First-principles data

| Compound | Space group | Case | Theory | Remark | Result | lab value |
|---|---|---|---|---|---|---|
| LaPtIn | P-62m | - | DFT-r2SCAN | metallic, and in good metals electrons carry most of the heat | electronic thermal conductivity from the Wiedemann–Franz law at 300 K 11 W m⁻¹ K⁻¹; bulk/shear modulus ratio 2.98; longitudinal speed of sound 3.62 km/s; S-wave velocity V$_S$ 1.74 km/s; v$_m$ 1.96 km/s; Debye temperature θ$_D$ 202 K; minimum lattice thermal conductivity 0.47 W m⁻¹ K⁻¹ | - |
| Pd3Ag | Pm-3m | - | DFT-r2SCAN | metallic, and in good metals electrons carry most of the heat | electronic thermal conductivity from the Wiedemann–Franz law at 300 K 130 W m⁻¹ K⁻¹; bulk/shear modulus ratio 3.24; longitudinal speed of sound 4.41 km/s; S-wave velocity V$_S$ 2.06 km/s; v$_m$ 2.32 km/s; Debye temperature θ$_D$ 277 K; minimum lattice thermal conductivity 0.76 W m⁻¹ K⁻¹ | - |
| Fe5Ge | P-3m1 | - | DFT-r2SCAN | metallic, and in good metals electrons carry most of the heat | PBEsol Wiedemann-Franz electronic thermal conductivity κ$_{el}$ at 300 K 28 W m⁻¹ K⁻¹; bulk/shear modulus ratio 3.61; longitudinal speed of sound 5.26 km/s; S-wave velocity V$_S$ 2.37 km/s; v$_m$ 2.67 km/s; Debye temperature θ$_D$ 348 K; minimum lattice thermal conductivity 1.1 W m⁻¹ K⁻¹ | - |
| rhombohedral Ti$_4$C$_3$N | No. 166 | - | DFT-r2SCAN | metallic, and in good metals electrons carry most of the heat | electronic thermal conductivity from the Wiedemann–Franz law at 300 K 53 W m⁻¹ K⁻¹; bulk/shear modulus ratio 1.29; longitudinal speed of sound 10.5 km/s; S-wave velocity V$_S$ 6.47 km/s; v$_m$ 7.14 km/s; Debye temperature θ$_D$ 987 K; minimum lattice thermal conductivity 2.8 W m⁻¹ K⁻¹ | - |
| orthorhombic intermetallic La$_2$Mg$_4$NiCu | No. 38 | - | DFT-r2SCAN | metallic, and in good metals electrons carry most of the heat | electronic thermal conductivity from the Wiedemann–Franz law at 300 K 17 W m⁻¹ K⁻¹; bulk/shear modulus ratio 1.89; longitudinal speed of sound 4.37 km/s; S-wave velocity V$_S$ 2.43 km/s; v$_m$ 2.71 km/s; Debye temperature θ$_D$ 284 K; minimum lattice thermal conductivity 0.64 W m⁻¹ K⁻¹ | - |
| tetragonal intermetallic Ti$_2$Cu | No. 139 | for T = 300 K | DFT-r2SCAN | metallic, and in good metals electrons carry most of the heat; the lattice part leaves out scattering by electrons, so may be too high | electronic thermal conductivity from the Wiedemann–Franz law at 300 K 28 W m⁻¹ K⁻¹; lattice thermal conductivity along the a axis 8.4 W m⁻¹ K⁻¹; lattice thermal conductivity along the b axis 8.4 W m⁻¹ K⁻¹; lattice thermal conductivity along the c axis 6.8 W m⁻¹ K⁻¹ | - |
| hexagonal intermetallic YMgIn | No. 189 | - | DFT-r2SCAN | metallic, and in good metals electrons carry most of the heat | electronic thermal conductivity from the Wiedemann–Franz law at 300 K 20 W m⁻¹ K⁻¹; bulk/shear modulus ratio 1.31; longitudinal speed of sound 4.86 km/s; S-wave velocity V$_S$ 2.99 km/s; v$_m$ 3.30 km/s; Debye temperature θ$_D$ 334 K; minimum lattice thermal conductivity 0.70 W m⁻¹ K⁻¹ | - |
| tetragonal yttrium cobalt iridium silicide (YCoIrSi$_2$) | No. 119 | - | DFT-r2SCAN | metallic, and in good metals electrons carry most of the heat | electronic thermal conductivity from the Wiedemann–Franz law at 300 K 49 W m⁻¹ K⁻¹; bulk/shear modulus ratio 1.58; longitudinal speed of sound 6.09 km/s; S-wave velocity V$_S$ 3.57 km/s; v$_m$ 3.96 km/s; Debye temperature θ$_D$ 473 K; minimum lattice thermal conductivity 1.2 W m⁻¹ K⁻¹ | - |
| orthorhombic niobium tungsten boride (NbWB$_2$) | No. 38 | - | DFT-r2SCAN | metallic, and in good metals electrons carry most of the heat | electronic thermal conductivity from the Wiedemann–Franz law at 300 K 55 W m⁻¹ K⁻¹; bulk/shear modulus ratio 1.51; longitudinal speed of sound 7.19 km/s; S-wave velocity V$_S$ 4.26 km/s; v$_m$ 4.72 km/s; Debye temperature θ$_D$ 635 K; minimum lattice thermal conductivity 1.8 W m⁻¹ K⁻¹ | - |
| tetragonal intermetallic NdMg$_{12}$ | No. 139 | - | DFT-r2SCAN | metallic, and in good metals electrons carry most of the heat | electronic thermal conductivity from the Wiedemann–Franz law at 300 K 58 W m⁻¹ K⁻¹; bulk/shear modulus ratio 1.29; longitudinal speed of sound 5.96 km/s; S-wave velocity V$_S$ 3.68 km/s; v$_m$ 4.06 km/s; Debye temperature θ$_D$ 420 K; minimum lattice thermal conductivity 0.89 W m⁻¹ K⁻¹ | - |
| Dy2Au2In | P4/mbm | - | DFT-r2SCAN | metallic, and in good metals electrons carry most of the heat | electronic thermal conductivity from the Wiedemann–Franz law at 300 K 15 W m⁻¹ K⁻¹; bulk/shear modulus ratio 2.62; longitudinal speed of sound 3.40 km/s; S-wave velocity V$_S$ 1.71 km/s; v$_m$ 1.92 km/s; Debye temperature θ$_D$ 201 K; minimum lattice thermal conductivity 0.47 W m⁻¹ K⁻¹ | - |
| rhombohedral intermetallic Ca$_3$Pd$_2$ | No. 148 | - | DFT-r2SCAN | metallic, and in good metals electrons carry most of the heat | electronic thermal conductivity from the Wiedemann–Franz law at 300 K 36 W m⁻¹ K⁻¹; bulk/shear modulus ratio 2.13; longitudinal speed of sound 3.97 km/s; S-wave velocity V$_S$ 2.13 km/s; v$_m$ 2.38 km/s; Debye temperature θ$_D$ 239 K; minimum lattice thermal conductivity 0.52 W m⁻¹ K⁻¹ | - |
| tetragonal intermetallic BaCaAu$_2$ | No. 123 | - | DFT-r2SCAN | metallic, and in good metals electrons carry most of the heat | electronic thermal conductivity from the Wiedemann–Franz law at 300 K 32 W m⁻¹ K⁻¹; bulk/shear modulus ratio 2.46; longitudinal speed of sound 2.81 km/s; S-wave velocity V$_S$ 1.44 km/s; v$_m$ 1.62 km/s; Debye temperature θ$_D$ 160 K; minimum lattice thermal conductivity 0.35 W m⁻¹ K⁻¹ | - |
| tetragonal intermetallic CuAl | No. 141 | - | DFT-r2SCAN | metallic, and in good metals electrons carry most of the heat | electronic thermal conductivity from the Wiedemann–Franz law at 300 K 110 W m⁻¹ K⁻¹; bulk/shear modulus ratio 4.59; longitudinal speed of sound 5.35 km/s; S-wave velocity V$_S$ 2.20 km/s; v$_m$ 2.49 km/s; Debye temperature θ$_D$ 314 K; minimum lattice thermal conductivity 0.97 W m⁻¹ K⁻¹ | - |
| tetragonal intermetallic Ti$_3$InAl$_2$ | No. 123 | - | DFT-r2SCAN | metallic, and in good metals electrons carry most of the heat | electronic thermal conductivity from the Wiedemann–Franz law at 300 K 43 W m⁻¹ K⁻¹; bulk/shear modulus ratio 1.59; longitudinal speed of sound 6.48 km/s; S-wave velocity V$_S$ 3.79 km/s; v$_m$ 4.20 km/s; Debye temperature θ$_D$ 486 K; minimum lattice thermal conductivity 1.2 W m⁻¹ K⁻¹ | - |
| orthorhombic zirconium gallium oxide (Zr$_3$GaO) | No. 63 | - | DFT-r2SCAN | metallic, and in good metals electrons carry most of the heat | electronic thermal conductivity from the Wiedemann–Franz law at 300 K 18 W m⁻¹ K⁻¹; bulk/shear modulus ratio 1.97; longitudinal speed of sound 6.03 km/s; S-wave velocity V$_S$ 3.32 km/s; v$_m$ 3.70 km/s; Debye temperature θ$_D$ 428 K; minimum lattice thermal conductivity 1.1 W m⁻¹ K⁻¹ | - |
| tetragonal intermetallic ScPt$_2$Zn | No. 139 | - | DFT-r2SCAN | metallic, and in good metals electrons carry most of the heat | electronic thermal conductivity from the Wiedemann–Franz law at 300 K 95 W m⁻¹ K⁻¹; bulk/shear modulus ratio 2.43; longitudinal speed of sound 4.50 km/s; S-wave velocity V$_S$ 2.32 km/s; v$_m$ 2.60 km/s; Debye temperature θ$_D$ 310 K; minimum lattice thermal conductivity 0.81 W m⁻¹ K⁻¹ | - |
| tetragonal intermetallic NbRhPdPt | No. 119 | - | DFT-r2SCAN | metallic, and in good metals electrons carry most of the heat | electronic thermal conductivity from the Wiedemann–Franz law at 300 K 35 W m⁻¹ K⁻¹; bulk/shear modulus ratio 2.42; longitudinal speed of sound 5.35 km/s; S-wave velocity V$_S$ 2.76 km/s; v$_m$ 3.09 km/s; Debye temperature θ$_D$ 372 K; minimum lattice thermal conductivity 0.99 W m⁻¹ K⁻¹ | - |
| tetragonal titanium tantalum antimonide (Ti$_2$TaSb) | No. 123 | - | DFT-r2SCAN | metallic, and in good metals electrons carry most of the heat | electronic thermal conductivity from the Wiedemann–Franz law at 300 K 30 W m⁻¹ K⁻¹; bulk/shear modulus ratio 1.81; longitudinal speed of sound 5.22 km/s; S-wave velocity V$_S$ 2.94 km/s; v$_m$ 3.27 km/s; Debye temperature θ$_D$ 372 K; minimum lattice thermal conductivity 0.90 W m⁻¹ K⁻¹ | - |
| tetragonal intermetallic Mg$_3$Au$_4$Al | No. 123 | - | DFT-r2SCAN | metallic, and in good metals electrons carry most of the heat | electronic thermal conductivity from the Wiedemann–Franz law at 300 K 80 W m⁻¹ K⁻¹; bulk/shear modulus ratio 3.05; longitudinal speed of sound 3.69 km/s; S-wave velocity V$_S$ 1.77 km/s; v$_m$ 1.99 km/s; Debye temperature θ$_D$ 230 K; minimum lattice thermal conductivity 0.61 W m⁻¹ K⁻¹ | - |
| trigonal Zr$_4$Ga$_2$CN | No. 164 | - | DFT-r2SCAN | metallic, and in good metals electrons carry most of the heat | electronic thermal conductivity from the Wiedemann–Franz law at 300 K 22 W m⁻¹ K⁻¹; bulk/shear modulus ratio 1.50; longitudinal speed of sound 6.41 km/s; S-wave velocity V$_S$ 3.81 km/s; v$_m$ 4.21 km/s; Debye temperature θ$_D$ 492 K; minimum lattice thermal conductivity 1.2 W m⁻¹ K⁻¹ | - |
| cubic intermetallic YAgAuIn | No. 216 | - | DFT-r2SCAN | metallic, and in good metals electrons carry most of the heat | electronic thermal conductivity from the Wiedemann–Franz law at 300 K 32 W m⁻¹ K⁻¹; bulk/shear modulus ratio 3.56; longitudinal speed of sound 3.59 km/s; S-wave velocity V$_S$ 1.62 km/s; v$_m$ 1.83 km/s; Debye temperature θ$_D$ 198 K; minimum lattice thermal conductivity 0.50 W m⁻¹ K⁻¹ | - |
| tetragonal zirconium copper germanide (ZrCuGe) | No. 139 | - | DFT-r2SCAN | metallic, and in good metals electrons carry most of the heat | electronic thermal conductivity from the Wiedemann–Franz law at 300 K 55 W m⁻¹ K⁻¹; bulk/shear modulus ratio 1.64; longitudinal speed of sound 5.75 km/s; S-wave velocity V$_S$ 3.34 km/s; v$_m$ 3.70 km/s; Debye temperature θ$_D$ 435 K; minimum lattice thermal conductivity 1.1 W m⁻¹ K⁻¹ | - |
| Zr4CuP | P4/mcc | - | DFT-r2SCAN | metallic, and in good metals electrons carry most of the heat | electronic thermal conductivity from the Wiedemann–Franz law at 300 K 11 W m⁻¹ K⁻¹; bulk/shear modulus ratio 2.52; longitudinal speed of sound 5.36 km/s; S-wave velocity V$_S$ 2.73 km/s; v$_m$ 3.06 km/s; Debye temperature θ$_D$ 343 K; minimum lattice thermal conductivity 0.85 W m⁻¹ K⁻¹ | - |
| hexagonal hafnium aluminum tin carbide (Hf$_4$AlSnC$_2$) | No. 187 | - | DFT-r2SCAN | metallic, and in good metals electrons carry most of the heat | electronic thermal conductivity from the Wiedemann–Franz law at 300 K 42 W m⁻¹ K⁻¹; bulk/shear modulus ratio 1.37; longitudinal speed of sound 5.17 km/s; S-wave velocity V$_S$ 3.14 km/s; v$_m$ 3.47 km/s; Debye temperature θ$_D$ 403 K; minimum lattice thermal conductivity 0.97 W m⁻¹ K⁻¹ | - |
| tetragonal hafnium titanium nitride (HfTiN$_2$) | No. 141 | - | DFT-r2SCAN | metallic, and in good metals electrons carry most of the heat | electronic thermal conductivity from the Wiedemann–Franz law at 300 K 28 W m⁻¹ K⁻¹; bulk/shear modulus ratio 1.57; longitudinal speed of sound 7.21 km/s; S-wave velocity V$_S$ 4.23 km/s; v$_m$ 4.69 km/s; Debye temperature θ$_D$ 635 K; minimum lattice thermal conductivity 1.8 W m⁻¹ K⁻¹ | - |
| hexagonal titanium tantalum boride (TiTa$_2$B$_6$) | No. 191 | - | DFT-r2SCAN | metallic, and in good metals electrons carry most of the heat | electronic thermal conductivity from the Wiedemann–Franz law at 300 K 120 W m⁻¹ K⁻¹; bulk/shear modulus ratio 1.23; longitudinal speed of sound 7.97 km/s; S-wave velocity V$_S$ 4.97 km/s; v$_m$ 5.48 km/s; Debye temperature θ$_D$ 787 K; minimum lattice thermal conductivity 2.3 W m⁻¹ K⁻¹ | - |
| Mo | - | - | DFT-r2SCAN | metallic, and in good metals electrons carry most of the heat | electronic thermal conductivity from the Wiedemann–Franz law at 300 K 130 W m⁻¹ K⁻¹; bulk/shear modulus ratio 2.16; longitudinal speed of sound 6.60 km/s; S-wave velocity V$_S$ 3.53 km/s; v$_m$ 3.94 km/s; Debye temperature θ$_D$ 469 K; minimum lattice thermal conductivity 1.2 W m⁻¹ K⁻¹ | longitudinal speed of sound = 6.29 km/s (293 K), transverse speed of sound = 3.348 km/s (sample density 10.09 g/cm3), Debye temperature = 380 K (bcc, mean value) |
| tetragonal calcium beryllium germanide (CaBe$_2$Ge$_2$) | No. 129 | - | DFT-r2SCAN | metallic, and in good metals electrons carry most of the heat | electronic thermal conductivity from the Wiedemann–Franz law at 300 K 61 W m⁻¹ K⁻¹; bulk/shear modulus ratio 1.38; longitudinal speed of sound 6.07 km/s; S-wave velocity V$_S$ 3.69 km/s; v$_m$ 4.07 km/s; Debye temperature θ$_D$ 483 K; minimum lattice thermal conductivity 1.2 W m⁻¹ K⁻¹ | - |
| orthorhombic titanium nickel phosphide (TiNiP) | No. 62 | - | DFT-r2SCAN | metallic, and in good metals electrons carry most of the heat | electronic thermal conductivity from the Wiedemann–Franz law at 300 K 8.5 W m⁻¹ K⁻¹; bulk/shear modulus ratio 1.93; longitudinal speed of sound 7.48 km/s; S-wave velocity V$_S$ 4.14 km/s; v$_m$ 4.61 km/s; Debye temperature θ$_D$ 595 K; minimum lattice thermal conductivity 1.6 W m⁻¹ K⁻¹ | - |
| MgZr2Rh | P4mm | - | DFT-r2SCAN | metallic, and in good metals electrons carry most of the heat | electronic thermal conductivity from the Wiedemann–Franz law at 300 K 38 W m⁻¹ K⁻¹; bulk/shear modulus ratio 1.77; longitudinal speed of sound 5.10 km/s; S-wave velocity V$_S$ 2.90 km/s; v$_m$ 3.22 km/s; Debye temperature θ$_D$ 355 K; minimum lattice thermal conductivity 0.83 W m⁻¹ K⁻¹ | - |
| tetragonal intermetallic Pd$_2$InAl | No. 123 | - | DFT-r2SCAN | metallic, and in good metals electrons carry most of the heat | electronic thermal conductivity from the Wiedemann–Franz law at 300 K 85 W m⁻¹ K⁻¹; bulk/shear modulus ratio 3.09; longitudinal speed of sound 4.74 km/s; S-wave velocity V$_S$ 2.25 km/s; v$_m$ 2.53 km/s; Debye temperature θ$_D$ 300 K; minimum lattice thermal conductivity 0.82 W m⁻¹ K⁻¹ | - |